compound, functional, result
orthorhombic Cu2ZnSiS4(010)/cubic BeSe(111)A heterostructure, r2SCAN+rVV10 with HSE06 band edges, barrier height for holes going from Cu2ZnSiS4 to BeSe -0.331 eV; barrier height for electrons going from BeSe to Cu2ZnSiS4 -0.966 eV
cubic BaF2(110)/cubic ZnGa2O4(110) heterostructure, r2SCAN+rVV10 with HSE06 band edges, barrier height for holes going from BaF2 to ZnGa2O4 -1.68 eV; barrier height for electrons going from ZnGa2O4 to BaF2 2.74 eV
F-43m AlP(110) on Fm-3m ScN(100), r2SCAN+rVV10 with HSE06 band edges, barrier height for holes going from AlP to ScN 0.03 eV; barrier height for electrons going from ScN to AlP 1.37 eV
"cubic PbTe(100)/cubic RuSi(110) heterostructure, lattice match 3", r2SCAN+rVV10 with HSE06 band edges, barrier height for holes going from PbTe to RuSi -0.728 eV; barrier height for electrons going from RuSi to PbTe -1.04 eV
monoclinic HfSe3(001)/orthorhombic SiSe2(110) heterostructure, r2SCAN+rVV10 with HSE06 band edges, barrier height for holes going from HfSe3 to SiSe2 0.53 eV; barrier height for electrons going from SiSe2 to HfSe3 -1.30 eV